| Compound | Space group | Theory | Remark | Result | experimental value |
|---|---|---|---|---|---|
| BaIr₂Si₂ | P2₁/c, No. 14 | r2SCAN meta-GGA | - | density 9.33 g/cc; signed distance to the hull of all other phases (positive above) -125 meV per atom; atomisation energy per atom 6.08 eV/atom; density of states at the Fermi level 0.31 per eV per atom | - |
| Zn2CdTe3 | Cmc21 | r2SCAN meta-GGA | - | theoretical Eg (direct) 1.565 eV | - |
| SnON | C2/m, No. 12 | r²SCAN+rVV10 shifted to the HSE06 gap | - | refractive index n (λ → ∞) 2.14; ε∞ 4.57; 589 nm refractive index 2.28; optical anisotropy Δn in the long-wavelength limit 0.170; birefringence at a wavelength of 589 nm 0.241; Abbe number (νd) 9.2 | - |
| GaAs(110) on top of InGaP₂(100) [zincblende (110)] | - | HSE06 hybrid DFT | not checked against measurements | band offset VBM(GaAs) − VBM(InGaP₂) 0.37 eV; band offset CBM(GaAs) − CBM(InGaP₂) -0.09 eV | the interface of GaAs with In0.5Ga0.5P: conduction band offset 0.12 eV (In0.5Ga0.5P's edge is the higher); the interface of In0.5Ga0.5P with GaAs: valence band offset 0.24 eV (in size, capacitance profiling) |